DFT results

HfZrS4 (C2/m) | MACE-MPA-0+D3(BJ) (machine-learned potential) | unit cell volume (12 atoms) 261.5 Å³
PuSc2Na3Se6 (C2/m) | r²SCAN | unit cell volume (24 atoms) 583.7 Å³
ZrTeSe4 (C2/m) | r2SCAN+D3(BJ) | unit cell volume 321.7 Å³ | number of atoms in the cell 12
Pt7Ti (P-6m2) | r²SCAN | volume of the conventional unit cell 122.0 Å³ | number of atoms in the cell 8 | volume per atom 15.25 Å³
BiAuCa (P63mc) | MS-PBEl | unit-cell volume (6 atoms) 158.0 Å³
U2AsP (R-3m) | r²SCAN | unit cell volume (hexagonal axes) 290.6 Å³ | number of formula units Z 3 | volume per atom 24.22 Å³
In5PBi2Sb2 (R3m) | HSE12s | unit cell volume (hexagonal axes, 30 atoms) 1027 Å³
Pd4Ru3CoSi4 (I-42m) | PET-OMat-S (machine-learned potential) | unit cell volume 343.5 Å³ | number of formula units Z 2 | volume per atom 14.31 Å³
ZnAs2 (P43212) | HSE06 | cell volume V 568.5 Å³ | number of formula units Z 8
LuTaO4 (lutetium orthotantalate) (Pbcn) | r2SCAN+rVV10 | cell volume (Z = 4) 306.7 Å³ | volume per atom 12.78 Å³
Ga15CuAs15At (Cm) | r2SCANh | unit-cell volume 1484 Å³ | number of atoms in the cell 64
Ti4SiTe2 (I4/mcm) | PBE | unit cell volume 524.2 Å³ | number of atoms in the cell 28 | volume per atom 18.72 Å³